FeCo2Ni in P4mm | EAM (force field) | unit cell volume (Z = 1) 44.75 Å³
tetragonal HfZr2Ru3 in P4/mmm, no. 123 | MS1 | unit cell volume 102.3 Å³ | number of atoms in the cell 6 | volume per atom 17.06 Å³
tetragonal Si3O4Br2Cl2 in I41, no. 80 | r2SCAN | unit cell volume (44 atoms) 1288 Å³
L21 Ni2VAl | LDA | unit cell volume (16 atoms) 183.2 Å³
tetragonal Y4Se3S in I4/mmm, no. 139 | r2SCAN+rVV10 | unit cell volume 368.0 Å³ | number of formula units Z 2 | volume per atom 23.00 Å³
Sr2NbTiO6 in P4/mmm | LDA | unit cell volume 120.5 Å³ | number of formula units Z 1
trigonal Cr3TiTe6 in P-31c, no. 163 | r2SCAN | unit cell volume 520.6 Å³ | number of formula units Z 2 | volume per atom 26.03 Å³
orthorhombic Zr3Mn2Ga6 in Pmmn, no. 59 | r2SCAN | unit cell volume 373.8 Å³ | number of atoms in the cell 22